First-principles data

1. Sr2NbWN5 (Cmc21): r²SCAN mh* along a 1.6 m_0, hole mass along the b-axis 2.1 m_0, effective mass of holes in the c direction 2.6 m_0
2. SrCaPb2TeSe2S (Pm): r²SCAN harmonic mean of the directional hole effective masses 0.372 m_0, highest Γ-point phonon frequency of the simulation cell 203.3 cm⁻¹, mixing energy relative to SrCaPb2TeS3 and SrCaPb2TeSe3 in the Pm structure -12.28 meV atom⁻¹
3. Bi4SnS7 (P-3m1): r²SCAN with spin–orbit coupling (remark: The undoped crystal's own electrons and holes change the coefficient by 10 μV/K or more up to 10¹⁸ per cm³ at 300 K, up to 10²⁰ at 600 K and up to 10²⁰ at 900 K, and the second set's often at heavier doping and lower temperature too. Those values, of which some even have their sign reversed, hang on the gap, and on giving electrons and holes the same relaxation time. r2SCAN usually makes a gap too narrow. HSE06 gives these bands a gap of 0.50 eV) intrinsic carrier concentration at 300 K 2.5e+17 cm⁻³, intrinsic carrier concentration at 600 K 8.7e+18 cm⁻³, intrinsic carrier concentration at 900 K 3.3e+19 cm⁻³
4. YPdIn5 (P4/mmm): r²SCAN bandwidth of hyperbolic dispersion 0.00 eV, ⟨ε2^inter⟩ (800–2500 nm) 32
5. Ca5MgTe5S (Cm), +1.5% (100) biaxial strain, out-of-plane dimension fixed: evGW0@r²SCAN calculated VBM–CBM gap 3.24 eV
6. BaCuTe2O7 (Ama2): r²SCAN mass-specific heat capacity at 300 K 0.380 J/g·K
7. La2Zn2SbAsO2 (P4mm), (001) surface plane, outermost layer a half-occupied layer of Sb, subsurface 2 Zn, from the bulk band edges: r²SCAN surface IP 5.15 eV
8. Rb2CaCrCl6 (I4/mmm): r²SCAN+U+rVV10 magnetization M 0.00 Bohr magnetons per atom
9. Sc3Ga4Ge2 (P-62m): r²SCAN density of states at the Fermi energy 0.39 per eV per atom
10. KPaAs2 (R-3m), calculated at 300 K: r²SCAN+rVV10 lattice component of thermal conductivity (κl) 6.2 W m-1 K-1, isotopically pure κph 6.2 W m-1 K-1, lattice thermal conductivity including grain-boundary scattering (100 nm grains) 4.2 W m-1 K-1, phonon thermal diffusivity Dph 4.5 mm²/s, constant-volume volumetric heat capacity ρc_v 1.36 MJ/(m³ K), heat-capacity-weighted phonon–phonon linewidth in per cent of frequency 0.90
11. Fm-3m HgF2(110) on I4/mmm Bi2O2Se(103): r²SCAN+rVV10 ideal work of separation 1.16 J m-2, smallest cross-interface atomic separation 2.12 Å, interface dipole (ID) 0.72 eV
12. Ag2CdSnTe2Se2 (Fmm2), holes: r²SCAN with spin–orbit coupling (remark: The undoped crystal's own electrons and holes change the coefficient by 10 μV/K or more up to 10¹⁹ per cm³ at 300 K, up to 10²⁰ at 600 K and up to 10²⁰ at 900 K, and the second set's often at heavier doping and lower temperature too. Those values, of which some even have their sign reversed, hang on the gap, and on giving electrons and holes the same relaxation time. r2SCAN usually makes a gap too narrow. HSE06 gives these bands a gap of 0.35 eV) S at carrier concentration 1e+18 cm⁻³ and T = 600 K -22 uV/K, S at carrier concentration 1e+19 cm⁻³ and T = 600 K 85 uV/K, S at carrier concentration 1e+20 cm⁻³ and T = 600 K 204 uV/K, S at carrier concentration 1e+21 cm⁻³ and T = 600 K 89 uV/K